Calculated properties

Calculations on UPSe (P4/nmm) with DFT-r2SCAN yield an absorptive part of the interband relative permittivity at 0.5 eV of 25, an absorptive part of the interband relative permittivity at 0.75 eV of 19, an absorptive part of the interband relative permittivity at 1 eV of 23, an absorptive part of the interband relative permittivity at 1.25 eV of 15, an absorptive part of the interband relative permittivity at 1.5 eV of 12 and an absorptive part of the interband relative permittivity at 2 eV of 6.1. Calculations on C10H7F2MnO2 (P-1) with r2SCAN+rVV10 yield a modulus of rigidity of 6.5 GPa, a Young's modulus of elasticity of 16.8 GPa, a Poisson ratio of 0.29, a theoretical density of 1.87 g/cm³, a B of 13.2 GPa and a universal anisotropic index of 0.88. Calculations on AlPSe₂S₂ (P222) with r2SCAN with spin–orbit coupling yield an undoped Seebeck coefficient at 900 K in the density-of-states scattering model of 115 μV/K. Calculations on amorphous La59Hf29Al12 oxide with r2SCAN+rVV10 (remark: a learned potential made the glass) yield a mass per unit volume of 6.83 g/cm³. With DFT-r2SCAN, we obtain for Th₆TcIn₂ (P6̄2m) a color coordinate L* of 85, a CIELAB a* of 1, a b* (CIELAB color) of 3 and a chroma (C*ab) of 3. With r2SCAN+rVV10, we obtain for Cs₂PtC₂(101̄0) grown on InSb(110) a work of separation W_sep of 0.233 J/m², a shortest distance across the interface of 3.82 Å and a potential step due to the interface dipole of -2.03 eV. Calculations on BaPd(PO₄)₂ (R3̄) (evaluated at temperature T = 300 K) with DFT-r2SCAN yield a cubic anharmonicity of the forces at classical thermal amplitudes as a percentage of the harmonic term of 14, a four-phonon share of heat-carrying phonon scattering in per cent of 10 and a percentage contribution of tunneling to thermal conductivity of 6. With DFT-r2SCAN, we obtain for GdSb₅O₁₂ (R3̄m) an effective mass of holes in the a–b plane of 1.5 mₑ and an effective mass of holes in the c direction of 5.2 mₑ. With MACE-MPA-0 (machine-learned potential), we obtain for Sc₃Ru₂Co (P4/mmm) a C44 of 45.28 GPa, an isotropic Poisson ratio (VRH) of 0.306, a polycrystalline longitudinal sound velocity of 5.675 km/s, a S-wave velocity of the polycrystalline material of 3.002 km/s and a Debye temperature from elastic constants of 394.6 K. Calculations on Ca2Rh5Ga2Si (P4/mbm) with DFT-r2SCAN yield an unscreened free-electron (Drude) plasma energy of 2.77 eV, a minimum Drude plasma frequency over polarization directions of 2.52 eV, a lowest plasmon excitation energy of 14.16 eV, an absorptance averaged over the solar spectrum in the opaque limit of 48 %, a visible light transmission (VLT) through a 10 nm film of 28 % and an energy width ΔE of the hyperbolic window of 0.00 eV. Calculations on Ba2PtSi (Amm2) with optB86b-vdW (remark: doubtful) yield a Fermi-surface average of vF of 3.133 10⁵ m/s. Calculations on electrons in YScF6 (Fm-3m) with HSE06 with spin–orbit coupling yield a 300 K Seebeck coefficient when doped to 1e+18 carriers per cubic centimeter of -746 μV/K, a 300 K Seebeck coefficient when doped to 1e+19 carriers per cubic centimeter of -548 μV/K, a 300 K Seebeck coefficient when doped to 1e+20 carriers per cubic centimeter of -351 μV/K and a 300 K Seebeck coefficient when doped to 1e+21 carriers per cubic centimeter of -164 μV/K. With r2SCAN+U, we obtain for MnP2O6 (C2/c) a density of states effective mass for electrons of 0.32 mₑ, a 300 K effective density of conduction-band states NC of 4.4e+18 cm⁻³, a separation between the lowest conduction band and the next one of the same spin of 0.82 eV, an opposite-spin CB edge relative to the overall CB minimum of 0.23 eV, an effective hole mass of 44 mₑ and a valence-band density-of-states effective mass of 11 mₑ. With DFT-r2SCAN, we obtain for Rb₂PaPuO₆ (P4/mmm) a cohesive energy of the solid of 5.86 eV/atom, a theoretical density of 7.55 g/cm³ and a formation energy with SOC of -3.102 eV/atom. With r2SCAN with HSE06 band edges, we obtain for N on O's site in ilmenite-type ZnSnO3 (R-3) (in the growth that favours it most) a formation energy at the VBM for charge state +3 of 0.06 eV, a formation energy at the VBM for charge state +2 of 1.05 eV, a formation energy at the VBM for charge state +1 of 1.74 eV, a formation energy at the VBM for charge state 0 of 2.87 eV and a formation energy at the VBM for charge state -1 of 5.16 eV. With DFT-r2SCAN, we obtain for BaMg3In3 (Pmmn) a worst-axis resistivity scaling figure of merit ρ0 × λ of 50.0 ×10⁻¹⁶ Ω m².